* melt-quenched amorphous Ta22.9Ti4.6Ba3.1O69.5: r²SCAN+rVV10 (remark: a learned potential made the glass) average Born effective charge of Ba 2.92 e, average Born effective charge of O -2.51 e, average Born effective charge of Ta 6.21 e, average Born effective charge of Ti 5.07 e
* amorphous As16Se78Te6: r²SCAN+rVV10 (remark: a learned potential made the glass) average Born effective charge of As 1.82 e, average Born effective charge of Se -0.46 e, average Born effective charge of Te 1.35 e
* melt-quenched amorphous Si29.6Y11.5O23.5N35.3: r²SCAN+rVV10 (remark: a learned potential made the glass) average Born effective charge of N -2.47 e, average Born effective charge of O -2.11 e, average Born effective charge of Si 3.18 e, average Born effective charge of Y 3.68 e
* melt-quenched amorphous BN:H (37 at.% B, 31 at.% N and 32 at.% H, density 2.618 g/cm³): r²SCAN+rVV10 (remark: a learned potential made the glass; the glass is under strong stress) average Born effective charge of B 1.59 e, average Born effective charge of H 0.07 e, average Born effective charge of N -1.95 e
* amorphous Si25Te50S25: r²SCAN+rVV10 (remark: a learned potential made the glass) average Born effective charge of S -1.55 e, average Born effective charge of Si 2.29 e, average Born effective charge of Te -0.37 e
* melt-quenched amorphous Ti17.9Bi14.1Nb3.2O64.9: r²SCAN+rVV10 (remark: a learned potential made the glass) average Born effective charge of Bi 4.59 e, average Born effective charge of Nb 6.23 e, average Born effective charge of O -2.73 e, average Born effective charge of Ti 5.12 e
* melt-quenched amorphous Al21.9Hf9.5Si8.4O43.4N16.9: r²SCAN+rVV10 (remark: a learned potential made the glass) average Born effective charge of Al 2.81 e, average Born effective charge of Hf 4.44 e, average Born effective charge of N -2.44 e, average Born effective charge of O -2.06 e, average Born effective charge of Si 3.23 e
* melt-quenched amorphous Hf18.9Si9Al6.5O65.6: r²SCAN+rVV10 (remark: a learned potential made the glass) average Born effective charge of Al 2.95 e, average Born effective charge of Hf 4.69 e, average Born effective charge of O -2.12 e, average Born effective charge of Si 3.45 e